Calculated properties

- V4Mn3Ir (Pmmm): r2SCAN shear modulus G 86.7 GPa, elastic modulus 212 GPa, Poisson's ratio 0.22, D_calc 8.51 g/cm^3, bulk modulus 126 GPa, universal anisotropy factor AU 0.20